Compound, Space group, System, Functional, "n (film, λ = 193 nm)", Film extinction coefficient at 193 nm
Hg2ZnIn6P5S4, I-4m2, "gap: HSE06, wavelength: 193, period: 100, width: 30, height: 150", "r2SCAN+rVV10, with independent particles", 1.68, 2.16